Simulation summary

| Crystal | Space group | System | Functional | Result |
|---|---|---|---|---|
| triclinic Bi2CsBr7 | P-1 | - | r2SCAN+rVV10 | elastic tensor component C11 22.1 GPa; elastic tensor component C12 10.7 GPa; elastic tensor component C13 11.9 GPa; elastic tensor component C22 24.9 GPa; elastic tensor component C23 11.5 GPa; elastic tensor component C33 27.3 GPa |
| diamond cubic Si | Fd-3m | substitutional gold impurity complexed with a substitutional bismuth impurity (Au(Si)–Bi(Si)) | HSE06 | E_bind ((Au(Si)-Bi(Si))^+ from Au(Si)^0 + Bi(Si)^+, positive = bound) 0.24 eV; E_bind ((Au(Si)-Bi(Si))^0 from Au(Si)^- + Bi(Si)^+, positive = bound) 0.68 eV; E_bind ((Au(Si)-Bi(Si))^- from Au(Si)^- + Bi(Si)^0, positive = bound) 1.07 eV |
| tetragonal Hf3Ge2 | P4/mbm | - | r2SCAN | percent change in lattice parameter a per 1% change in volume 0.30; percent c-axis strain at 1% volumetric strain 0.40 |
| monoclinic AcRbGeO4 | P21/m | - | r2SCAN shifted to the HSE06 gap | static refractive index n(0) 1.71; high-frequency dielectric constant 2.92; refractive index at 589 nm 1.73; birefringence Δn at long wavelengths 0.048; birefringence at 589 nm 0.050; Abbe's number 48 |